Na₁₅Rb₂CsAs₆ (P31m) | PET-OMAD-S+D3(BJ) (machine-learned potential) | unit-cell volume: 630.9 Å³ | number of atoms in the cell: 24
Mn₂SrGe (I4/mmm) | r2SCAN meta-GGA | unit cell volume: 702.1 Å³ | number of formula units Z: 8
In₂Ni₃Ca (P6/mmm) | PET-OMat-S (machine-learned potential) | unit cell volume: 107.9 Å³ | number of formula units Z: 1
In₂Zn₃S₆ (P3m1) | r²SCAN+rVV10 | unit cell volume: 234.2 Å³ | number of formula units Z: 1